First-principles data

With PET-OMAD-S (machine-learned potential), we obtain for Cs2AgAs (Cmcm) a unit cell volume (16 atoms) of 559.3 Å³.
With PBE+D2, we obtain for titanium(IV) oxide (P3_221) a unit cell volume (9 atoms) of 178.5 Å³.
Calculations on matlockite-type PbFBr with DFT (PBE) (remark: doubtful: it relaxed to a cell whose proportions differ from the given one's by over 8%) yield a unit cell volume of 146.9 Å³ and a number of formula units Z of 2.
Calculations on the copper neptunium selenide CuNpSe2 (P2_1/c) with r2SCAN meta-GGA yield a unit cell volume (16 atoms) of 356.2 Å³.
Calculations on intermetallic Ti3Pd4In2 (P-3m1) with SevenNet-l3i5 (machine-learned potential) yield a unit cell volume of 150.9 Å³ and a number of formula units Z of 1.
Calculations on cubic barium dichloride (Fm-3m) with r2SCAN meta-GGA yield a unit cell volume (12 atoms) of 394.4 Å³.
Calculations on Ni2GeSi (P2_1) with DFT (PBEsol) yield a unit cell volume of 95.41 Å³, a number of formula units Z of 2 and a volume per atom of 11.93 Å³.
With r2SCAN meta-GGA, we obtain for the titanium carbide Ti4C3 (R3m) a unit cell volume (hexagonal axes, Z = 3) of 243.4 Å³.
Calculations on the iridium palladium silicide IrPdSi2 (P2_1/m) with r2SCAN meta-GGA yield a unit cell volume of 117.0 Å³, a number of formula units Z of 2 and a volume per atom of 14.62 Å³.
Calculations on ordered Hf0.75Zr0.25O2 (P-42m) with SevenNet-0 (machine-learned potential) yield a unit cell volume of 136.6 Å³ and a number of atoms in the cell of 12.
With r2SCAN meta-GGA, we obtain for the indium gallium oxide InGaO2 (Ima2) a unit cell volume of 234.6 Å³, a number of formula units Z of 4 and a volume per atom of 14.66 Å³.
With r2SCAN+U, we obtain for GaV2O4F (C2/m) a unit cell volume (Z = 4) of 374.7 Å³ and a volume per atom of 11.71 Å³.
With DFT-LDA, we obtain for the lead tin titanium oxide Pb2SnTiO6 (P4mm) a unit cell volume (Z = 1) of 127.8 Å³.
Calculations on SmNiZn2 (Cmcm) with r2SCAN meta-GGA yield a unit cell volume (Z = 4) of 275.8 Å³.
With r2SCAN meta-GGA, we obtain for TaTiWMo5 (I4mm) a unit cell volume (Z = 2) of 254.1 Å³.
With HSE06+D3, we obtain for gadolinium(III) oxide (Ia-3) a unit cell volume of 1227 Å³, a number of atoms in the cell of 80 and a volume per atom of 15.34 Å³.
Calculations on the actinium copper fluoride AcCuF6 (R-3m) with SevenNet-0 (machine-learned potential) yield a unit cell volume (hexagonal axes) of 310.2 Å³, a number of atoms in the cell of 24 and a volume per atom of 12.92 Å³.
With rSCAN, we obtain for HfPdNiAl (F-43m) a unit cell volume of 240.9 Å³ and a number of atoms in the cell of 16.
With r2SCAN meta-GGA, we obtain for CuAlGeSiP4 (I-4) a unit cell volume of 302.9 Å³ and a number of atoms in the cell of 16.
Calculations on the palladium gold indium antimonide PdAu2InSb (P3m1) with MACE-MPA-0 (machine-learned potential) (remark: doubtful: it relaxed to a cell whose proportions differ from the given one's by over 8%) yield a unit cell volume of 109.6 Å³, a number of formula units Z of 1 and a volume per atom of 21.92 Å³.
Calculations on I-copper tungsten selenide with vdW-DF-cx yield a unit cell volume of 322.6 Å³ and a number of formula units Z of 2.
Calculations on rubidium cadmium tribromide (P6_3/mmc) with HSE06 hybrid DFT yield a unit cell volume (Z = 2) of 352.2 Å³.
With DFT (PBEsol), we obtain for the hafnium titanium niobium nitride Hf2Ti2NbN5 (Imm2) a unit cell volume (20 atoms) of 209.1 Å³.
Calculations on Er2NCl3 (C2/m) with r2SCAN+rVV10 yield a unit cell volume (Z = 4) of 514.1 Å³.
With DFT (PBEsol), we obtain for Ge3Si2C (P3m1) a unit cell volume of 108.5 Å³ and a number of formula units Z of 1.
With DFT (PBEsol), we obtain for the tantalum vanadium boride Ta2VB4 (Immm) a unit cell volume of 135.8 Å³ and a number of formula units Z of 2.
Calculations on A15 Ti3Pt with EAM (force field) yield a unit cell volume of 137.4 Å³ and a number of atoms in the cell of 8.
With LAK, we obtain for the hafnium palladium copper silicide HfPdCuSi2 (I-4m2) a unit cell volume (10 atoms) of 151.8 Å³.
Calculations on intermetallic FePtNi (P3m1) with DFT (PBEsol) yield a unit cell volume (3 atoms) of 37.75 Å³.
With BLYP, we obtain for CaGeN2 (R-3m) a unit cell volume (hexagonal axes, 12 atoms) of 226.2 Å³.
With PET-MAD-S 1.6 (machine-learned potential), we obtain for NaInTe2 (I4/mcm) a unit cell volume of 501.9 Å³ and a number of atoms in the cell of 16.
With r2SCAN+rVV10, we obtain for the lanthanum indium telluride La5In2Te2 (Cmce) a unit cell volume (Z = 4) of 1195 Å³ and a volume per atom of 33.19 Å³.